Calculated properties

YbH3 (space group Fm-3m) by r2SCAN -> unit cell volume 129.3 Å³, number of formula units Z 4
Ca2PtGe3 (space group P6/mmm) by r2SCAN -> conventional cell volume 262.0 Å³, number of formula units Z 2